Au3Hf [Pmmn] was studied in r2SCAN, where its unit cell volume equals 143.7 Å³, its number of formula units Z equals 2 and its volume per atom equals 17.96 Å³. NbNi7 [Fm-3m] was studied in PBEsol, where its unit cell volume (Z = 4) equals 357.3 Å³. Pt3Rh [Pm-3m] was studied in r2SCAN, where its unit cell volume (Z = 1) equals 59.92 Å³. Within SevenNet-l3i5+D3(BJ) (machine-learned potential), NaO2Tl [I4_1/amd] is found to have a unit cell volume (16 atoms) of 217.7 Å³ and a volume per atom of 13.60 Å³. Within HSE06, cubic Laves phase Ir2Nd is found to have a unit cell volume of 440.6 Å³, a number of atoms in the cell of 24 and a volume per atom of 18.36 Å³. Al4CaPtSi2 [R-3m] was studied in r2SCAN, where its unit cell volume (hexagonal axes) equals 469.7 Å³ and its number of formula units Z equals 3. Within MACE-MPA-0 (machine-learned potential), ferroelectric LiTaO3 [R3c] is found to have a unit cell volume (hexagonal axes) of 326.0 Å³ and a number of formula units Z of 6. KTe2Y [R-3m] was studied in r2SCAN+rVV10, where its unit cell volume (hexagonal axes, Z = 3) equals 420.6 Å³. fluorite-type SiO2 [Fm-3m] was studied in SevenNet-l3i5+D3(BJ) (machine-learned potential), where its unit cell volume equals 94.62 Å³ and its number of formula units Z equals 4. Within SevenNet-l3i5 (machine-learned potential), Cu4Hf2Ni3 [C2/m] is found to have a unit cell volume (Z = 2) of 235.3 Å³. Within HSE06, Mg2HF3 [C2/m] is found to have a unit cell volume of 322.6 Å³ and a number of formula units Z of 4. TiVNi2Sb2 [I-42d] was studied in r2SCAN, where its unit cell volume (24 atoms) equals 415.4 Å³.